First-principles data

At the r²SCAN+rVV10 level, rhombohedral K₄Ce₃PuSe₈ (#166) shows an electrons per atom (filled shells, K 3p) of 6.0, a band centre from the valence band top (filled shells, K 3p) of -14.37 eV, an electrons per atom (filled shells, Ce 5d) of 1.7, an electrons per atom (filled shells, Ce 4f) of 1.2, a band centre from the valence band top (filled shells, Ce 4f) of -0.25 eV and an electrons per atom (filled shells, Pu 6d) of 2.0.

At the B3LYP level, barite-type perchlorate of potash shows a theoretical band gap of 7.90 eV. When it is measured, the band gap is 6.0 eV (approximate value).

According to DFT (r2SCAN), monoclinic SrZnTi₂O₆ (001) (#15) (outermost layer a half-occupied layer of O, subsurface a half-occupied layer of O, Ti, O, SrZn, O, Ti, 2 O, 2 O and Ti) has a tensile surface stress averaged over directions of 0.7 N/m.

At the DFT (r2SCAN) level, V5Ru6Zn (Cmmm) shows a log moment slope with log volume of 5.53 and a hydrostatic bulk modulus of 255 GPa.

According to hybrid DFT (HSE06), tetragonal CaMgIn (#129) (at p = 2 GPa) (remark: without LO-TO splitting) has a highest zone-center phonon frequency of 247 cm-1.

At the r²SCAN+rVV10 level, rhombohedral HgP₂ (#160) shows a distance to the next valence band of 1.92 eV.

According to r²SCAN+U, monoclinic HfV₂O₅ (#14) has a theoretical least direct gap of 1.27 eV.

At the DFT (r2SCAN) level, rhombohedral Na₄OsH₆ (#167) shows a mean electron effective mass of 0.68 m_e.

At the DFT (r2SCAN) level, tetragonal NiRhPt₂ (#123) shows a resistivity times mean free path along worst axis of 6.49 ×10⁻¹⁶ Ω m² and a spin polarisation of current of 5 %.

According to r²SCAN+rVV10, monoclinic KNaAgSb (#11) has an electrons per atom (filled shells, K 3p) of 6.0, a band centre from the valence band top (filled shells, K 3p) of -14.50 eV, an electrons per atom (filled shells, Ag 4d) of 9.9, a band centre from the valence band top (filled shells, Ag 4d) of -4.10 eV, an electrons per atom (filled shells, Sb 5s) of 1.7 and a band centre from the valence band top (filled shells, Sb 5s) of -8.30 eV.

According to DFT (r2SCAN), Ni2TiSi (Fm-3m) has a bulk modulus of 208 GPa.

According to revPBE+D3, tetragonal Eu₂ZnGe₂OS₆ (#113) has a volume of 21.8 Å³/atom.

At the DFT (r2SCAN) level, tetragonal Hf₄MnCu (#123) shows a bulk modulus of 108 GPa.

At the r²SCAN+rVV10 level, TlAcSeS (R3m) shows a hole mass (in the ab plane) of 0.53 m_e and a hole mass (along c) of 0.29 m_e.

According to DFT (r2SCAN), the (001) surface plane of monoclinic Sr(SCN)₂ (strontium thiocyanate) (#15) (outermost layer N, subsurface C) has a surface energy of 0.22 J/m2.

At the r²SCAN with HSE06 band edges level, Mg at the Cu position (MgCu) in orthorhombic HoCuS₂ (#62) (growth conditions giving the lowest defect formation energy) shows a formation energy with Fermi level at valence band top (charge +1) of -0.23 eV and a formation energy with Fermi level at valence band top (charge 0) of 2.36 eV.

According to DFT (r2SCAN), the (10-14) surface of ScAuAl4Ge2 (R-3m) (ending in Al over Al and Ge) has a work function of 3.91 eV.

At the r²SCAN+rVV10 level, glassy In₀.₆₆Sn₀.₂Mg₀.₁₄O₁.₅₃ (remark: a learned potential made the glass; this method failed its lab check; its conductivities tend to be low) shows a Allen-Feldman thermal conductivity at 300 K of 0.799 W/(m K) and a thermal diffusivity at 300 K of 0.317 mm²/s.

At the DFT (r2SCAN) level, Ca3Pt4In7 (C2/m) shows a reflectance (450 nm) of 57 %, a reflectance (550 nm) of 66 %, a reflectance (633 nm) of 69 % and a reflectance (650 nm) of 69 %.

According to r²SCAN with HSE06 band edges, Cs vacancy in Cs2UO2(P2O7) (Pmmn) (site 4f at 0.57 0.25 0.49, in the growth that favours it most) (remark: further charges may be stable) has a formation energy with Fermi level at valence band top (charge 0) of 1.65 eV and a formation energy with Fermi level at valence band top (charge -1) of 3.24 eV.

According to DFT (r2SCAN), orthorhombic Sc₃Zr₂In₃ (#71) has a resistivity times mean free path along worst axis of 44.0 ×10⁻¹⁶ Ω m².

According to r²SCAN with HSE06 band edges, F at the Se position (FSe) in stannite copper zinc tin selenide (growth conditions giving the lowest defect formation energy) (remark: further charges may be stable) has a formation energy with Fermi level at valence band top (charge +1) of 1.02 eV, a formation energy with Fermi level at valence band top (charge 0) of 1.58 eV and a formation energy with Fermi level at valence band top (charge -1) of 2.09 eV.

At the hybrid DFT (HSE06) level, the (100) surface of InAlAsSb (Pmn21) (15.1 Å film) shows a surface energy of 0.51 J/m2.

At the DFT (r2SCAN) level, orthorhombic TiCo₂Sn₂ (#59) shows an electrons per atom (filled shells, Sn 5p) of 2.9 and a band centre from the Fermi level (filled shells, Sn 5p) of -3.64 eV.

According to r²SCAN+rVV10, orthorhombic CeAmPo₆ (#38) has a sizes of spin moments (with spin-orbit coupling, Ce) of 0.92 μB, a sizes of spin moments (with spin-orbit coupling, Am) of 6.26 μB and a net spin moment (with spin-orbit coupling) of 7.09 μB per formula unit.

At the DFT (r2SCAN) level, monoclinic NbPt₇ (#12) shows an elastic constant (C44) of 123 GPa, an elastic constant (C55) of 75.9 GPa, an elastic constant (C66) of 132 GPa, an elastic constant (C15) of -8.4 GPa, an elastic constant (C25) of -1.2 GPa and an elastic constant (C35) of 19.4 GPa.

At the hybrid DFT (HSE06) level, K3YIn2O6 (C2/m) shows a theoretical band gap of 4.07 eV.

According to r²SCAN+rVV10, a random mixed crystal of Pd₀.₀₆₇B₀.₉₃₃N (#194) (remark: The cell didn't keep the structure that is given, since its atoms moved up to 1.4 Å from their sites and it was strained by 8%, so its values are those of a distorted form) has a mean lengths of the given structures bonds (B–N) of 1.45 Å and a mean lengths of the given structures bonds (Pd–N) of 2.01 Å.

At the hybrid DFT (HSE06) level, hexagonal TaRu₅ (#189) (remark: without LO-TO splitting) shows a highest zone-center phonon frequency of 232 cm-1.

According to DFT (r2SCAN), orthorhombic CrPd₄Pt₃ (#71) has a mean Bader basin volume (Cr) of 9.6 Å³, a mean Bader basin volume (Pd) of 14.6 Å³ and a mean Bader basin volume (Pt) of 17.0 Å³.

According to optB88-vdW, Ca2Zn4B4ON (Cmmm) (on the lattice of Ca2Co4B4ON) has a density of states within about 0.4 eV of the Fermi level of 0.216 states/eV per atom.

According to hybrid DFT (HSE06), monoclinic K₂Na₂NpS₄ (#12) has a theoretical band gap of 2.71 eV.